{"formula": "NpTl₄O₅", "sg": "I4/m", "xc": "r²SCAN shifted to the HSE06 gap", "index of refraction at 589 nm for light polarized perpendicular to the c-axis": 2.66, "real part of the refractive index for E ∥ c at 589 nm": 2.63}
{"formula": "HgPrRbSe₃", "sg": "Cmcm", "xc": "r²SCAN+rVV10 shifted to the HSE06 gap", "refractive index n_a at 589 nm": 2.80, "index of refraction for b-polarized light (589 nm)": 2.62, "real part of the refractive index for E ∥ c at 589 nm": 2.81}
{"formula": "KCdB3O6", "sg": "C2/c", "xc": "r²SCAN shifted to the HSE06 gap", "refractive index (589 nm, 6° from c)": 1.54, "index of refraction for b-polarized light (589 nm)": 1.63, "589 nm index of refraction with vibration direction approximately normal to (100)": 1.64}
{"formula": "PbPF₇", "sg": "P1̄", "xc": "r²SCAN+rVV10 shifted to the HSE06 gap", "n(589 nm) at 22° from the b axis": 1.58, "refractive index (589 nm, 51° from c)": 1.61, "refractive index at 589 nm for light polarized at 22° to a": 1.62}
{"formula": "Mg₂TlNaF₆", "sg": "P4/mmm", "xc": "r²SCAN shifted to the HSE06 gap", "index of refraction at 589 nm for light polarized perpendicular to the c-axis": 1.62, "real part of the refractive index for E ∥ c at 589 nm": 1.60}
{"formula": "Y₂BaSe₄", "sg": "Pnma", "xc": "r²SCAN+rVV10 shifted to the HSE06 gap", "refractive index n_a at 589 nm": 2.61, "index of refraction for b-polarized light (589 nm)": 2.67, "real part of the refractive index for E ∥ c at 589 nm": 2.66}
{"formula": "CoMgTeO₆", "sg": "P312", "xc": "r²SCAN+U shifted to the HSE06 gap", "index of refraction at 589 nm for light polarized perpendicular to the c-axis": 2.49, "real part of the refractive index for E ∥ c at 589 nm": 2.18}
{"formula": "BiMgF5", "sg": "P21/c", "xc": "r²SCAN shifted to the HSE06 gap + SOC", "refractive index (589 nm, 35° from c)": 1.62, "index of refraction for b-polarized light (589 nm)": 1.63, "refractive index at 589 nm for light polarized at 40° to a": 1.66}
{"formula": "CH₃N₅", "sg": "P2₁2₁2₁", "xc": "r²SCAN+rVV10 shifted to the HSE06 gap", "refractive index n_a at 589 nm": 1.56, "index of refraction for b-polarized light (589 nm)": 1.86, "real part of the refractive index for E ∥ c at 589 nm": 1.85}
{"formula": "InS", "sg": "R-3m", "xc": "r²SCAN+rVV10 shifted to the HSE06 gap", "index of refraction at 589 nm for light polarized perpendicular to the c-axis": 2.68, "real part of the refractive index for E ∥ c at 589 nm": 2.92}
{"formula": "Co₅Na₃O₁₀", "sg": "Cm", "xc": "r²SCAN+U shifted to the HSE06 gap", "RI (λ = 589 nm, ⊥ ab plane)": 2.18, "n(589 nm) at 9° from the b axis": 2.72, "refractive index at 589 nm for light polarized at 9° to a": 2.74}
{"formula": "AcRbCs₂Cl₆", "sg": "C2/m", "xc": "r²SCAN+rVV10 shifted to the HSE06 gap", "index of refraction for b-polarized light (589 nm)": 1.61, "589 nm index of refraction with vibration direction approximately normal to (100)": 1.61, "refractive index (589 nm, 7° from c)": 1.62}
{"formula": "C₅H₂N₂O₆U", "sg": "C2/c", "xc": "r²SCAN+rVV10 shifted to the HSE06 gap", "refractive index n at 589 nm for polarisation normal to (100)": 1.69, "index of refraction for b-polarized light (589 nm)": 1.94, "real part of the refractive index for E ∥ c at 589 nm": 1.97}
{"formula": "KTP-type thallium titanyl phosphate", "xc": "r²SCAN shifted to the HSE06 gap", "refractive index n_a at 589 nm": 2.06, "index of refraction for b-polarized light (589 nm)": 2.07, "real part of the refractive index for E ∥ c at 589 nm": 2.13}
{"formula": "K₄H₅PO₁₆S₃", "sg": "P1", "xc": "r²SCAN shifted to the HSE06 gap", "refractive index at 589 nm for light polarized at 39° to a": 1.50, "refractive index (589 nm, 42° from c)": 1.52, "n(589 nm) at 55° from the b axis": 1.53}
{"formula": "InTbNa₂Cl₆", "sg": "R3", "xc": "r²SCAN+rVV10 shifted to the HSE06 gap", "index of refraction at 589 nm for light polarized perpendicular to the c-axis": 1.84, "real part of the refractive index for E ∥ c at 589 nm": 1.83}
{"formula": "C₁₅H₁₆N₂S", "sg": "P1̄", "xc": "r²SCAN+rVV10 shifted to the HSE06 gap", "n(589 nm) at 38° from the b axis": 1.65, "refractive index at 589 nm for light polarized at 24° to a": 1.93, "refractive index (589 nm, 20° from c)": 2.00}
{"formula": "SrNa₂I₂Br₂", "sg": "C2/m", "xc": "r²SCAN+rVV10 shifted to the HSE06 gap", "index of refraction for b-polarized light (589 nm)": 1.82, "refractive index at 589 nm for light polarized at 21° to a": 1.82, "refractive index (589 nm, 43° from c)": 1.87}
{"formula": "Co₂MgBaF₈", "sg": "P1̄", "xc": "r²SCAN+U shifted to the HSE06 gap", "n(589 nm) at 41° from the b axis": 1.48, "refractive index at 589 nm for light polarized at 34° to a": 1.50, "refractive index (589 nm, 30° from c)": 1.52}
{"formula": "vanadium sesquisulfide", "sg": "P2₁/m", "xc": "r²SCAN shifted to the HSE06 gap", "index of refraction for b-polarized light (589 nm)": 3.30, "refractive index at 589 nm for light polarized at 24° to a": 3.63, "refractive index (589 nm, 37° from c)": 4.70}
{"formula": "Ba₂Li₂TeO₆", "sg": "R3̄m", "xc": "r²SCAN shifted to the HSE06 gap", "index of refraction at 589 nm for light polarized perpendicular to the c-axis": 1.85, "real part of the refractive index for E ∥ c at 589 nm": 1.90}
{"formula": "ScMgLiF₆", "sg": "P4₂nm", "xc": "r²SCAN shifted to the HSE06 gap", "index of refraction at 589 nm for light polarized perpendicular to the c-axis": 1.43, "real part of the refractive index for E ∥ c at 589 nm": 1.46}
{"formula": "TcLiO₂F₄", "sg": "P4̄2₁m", "xc": "r²SCAN+rVV10 shifted to the HSE06 gap", "index of refraction at 589 nm for light polarized perpendicular to the c-axis": 1.99, "real part of the refractive index for E ∥ c at 589 nm": 1.96}
{"formula": "HgPb₂SrF₈", "sg": "Pmmm", "xc": "r²SCAN shifted to the HSE06 gap", "refractive index n_a at 589 nm": 1.75, "index of refraction for b-polarized light (589 nm)": 1.76, "real part of the refractive index for E ∥ c at 589 nm": 1.75}
{"formula": "C26H22Ag2F14O4S2", "sg": "P-1", "xc": "r²SCAN+rVV10 shifted to the HSE06 gap", "n(589 nm) at 32° from the b axis": 1.58, "refractive index at 589 nm for light polarized at 41° to a": 1.75, "refractive index (589 nm, 15° from c)": 1.77}
{"formula": "CeSCl", "sg": "P2₁/c", "xc": "r²SCAN+rVV10 shifted to the HSE06 gap", "refractive index n at 589 nm for polarisation normal to (100)": 2.00, "real part of the refractive index for E ∥ c at 589 nm": 2.09, "index of refraction for b-polarized light (589 nm)": 2.11}
{"formula": "Cu₂RbBr₂Cl", "sg": "Cmcm", "xc": "r²SCAN+rVV10 shifted to the HSE06 gap", "refractive index n_a at 589 nm": 1.88, "index of refraction for b-polarized light (589 nm)": 1.87, "real part of the refractive index for E ∥ c at 589 nm": 1.90}
{"formula": "C₆H₁₆N₄O₆", "sg": "P2₁/c", "xc": "r²SCAN+rVV10 shifted to the HSE06 gap", "refractive index at 589 nm for light polarized at 50° to a": 1.52, "refractive index (589 nm, 22° from c)": 1.67, "index of refraction for b-polarized light (589 nm)": 1.69}
{"formula": "Ag₃FrO₂", "sg": "P3̄m1", "xc": "r²SCAN+rVV10 shifted to the HSE06 gap", "index of refraction at 589 nm for light polarized perpendicular to the c-axis": 2.33, "real part of the refractive index for E ∥ c at 589 nm": 2.05}
{"formula": "V₃SnCl₈", "sg": "R3̄m", "xc": "r²SCAN+U+rVV10 shifted to the HSE06 gap", "index of refraction at 589 nm for light polarized perpendicular to the c-axis": 2.03, "real part of the refractive index for E ∥ c at 589 nm": 1.93}
{"formula": "CoAcSeO₆", "sg": "P312", "xc": "r²SCAN+U shifted to the HSE06 gap", "index of refraction at 589 nm for light polarized perpendicular to the c-axis": 2.09, "real part of the refractive index for E ∥ c at 589 nm": 2.01}
{"formula": "AuCuRbCl₆", "sg": "P1", "xc": "r²SCAN+rVV10 shifted to the HSE06 gap", "n(589 nm) at 47° from the b axis": 1.69, "refractive index at 589 nm for light polarized at 42° to a": 2.17, "refractive index (589 nm, 42° from c)": 2.34}